Crystal & Symmetry & Functional & Result \\
\hline
SnZrI6 & R-3 & LDA & unit cell volume (hexagonal axes) 857.3 Å³; number of atoms in the cell 24; volume per atom 35.72 Å³ \\
MgZn2Hg3S5Se & Cm & PBEsol & volume of the unit cell 556.8 Å³; number of atoms in the cell 24 \\